{"compound": "AgCuO4Pt", "space_group": "C2/m", "method": "DFT-r2SCAN", "DOS at the Fermi level (SOC included) [per eV per atom]": 0.18}
{"compound": "Ag2GeS4Sb", "space_group": "Pmn21", "method": "DFT-r2SCAN", "DOS at the Fermi level (SOC included) [per eV per atom]": 0.16}
{"compound": "AuPdPtZn", "space_group": "P4mm", "method": "DFT-r2SCAN", "DOS at the Fermi level (SOC included) [per eV per atom]": 0.32}
{"compound": "Pd2SbY5", "space_group": "I4/mcm", "method": "DFT-r2SCAN", "DOS at the Fermi level (SOC included) [per eV per atom]": 0.63}
{"compound": "Na4Sc3PaSe8", "space_group": "R-3m", "method": "DFT-r2SCAN", "DOS at the Fermi level (SOC included) [per eV per atom]": 0.65}
{"compound": "LaBiSb", "space_group": "Cmce", "method": "r²SCAN+rVV10", "DOS at the Fermi level (SOC included) [per eV per atom]": 0.23}
{"compound": "CaIrP", "space_group": "I41md", "method": "DFT-r2SCAN", "DOS at the Fermi level (SOC included) [per eV per atom]": 0.39, "E_coh (SOC) [eV atom⁻¹]": 5.01}
{"compound": "GeHf2Mn3", "space_group": "P63/mmc", "method": "DFT-r2SCAN", "DOS at the Fermi level (SOC included) [per eV per atom]": 0.47}
{"compound": "ScIrGe2", "space_group": "Immm", "method": "DFT-r2SCAN", "DOS at the Fermi level (SOC included) [per eV per atom]": 0.35}
{"compound": "Ge4HfLa2Pt3", "space_group": "P-4m2", "method": "DFT-r2SCAN", "DOS at the Fermi level (SOC included) [per eV per atom]": 0.40}
{"compound": "TiNbVSn", "space_group": "F-43m", "method": "DFT-r2SCAN", "DOS at the Fermi level (SOC included) [per eV per atom]": 0.08}
{"compound": "Na4Pb", "space_group": "I4/m", "method": "DFT-r2SCAN", "DOS at the Fermi level (SOC included) [per eV per atom]": 0.25}